DFT results

- Hf3Ga2Al2 (space group Immm): r2SCAN meta-GGA hull distance 92 meV/atom, cohesive energy per atom 5.04 eV atom⁻¹, D(E_F) 0.28 per eV per atom, γ_band 4.69 mJ/(mol K²), ρ 9.66 g/cm³, ΔH_f (incl. SOC) -0.474 eV atom⁻¹